Y-Ir-Ga compound YIr2Ga2 (space group I4/mmm), Mössbauer hyperfine parameters of 193Ir | DFT (r2SCAN) | δIS (Ir, rel. to Ir metal): -0.36 mm/s
Y-Sc-Ir-Zn compound YScIrZn (space group F-43m), Mössbauer hyperfine parameters of 193Ir | DFT (r2SCAN) | δIS (Ir, rel. to Ir metal): 1.76 mm/s | ΔEQ(Ir): 0.00 mm/s